r2SCAN+rVV10 run on monoclinic aluminum monotelluride (AlTe) [No. 10] finished: net moment = 0.00 μB per formula unit
rVV10 run on cubic perovskite potassium cobalt fluoride (remark: in its own antiferromagnetic order) finished: net moment = 0.00 μB per formula unit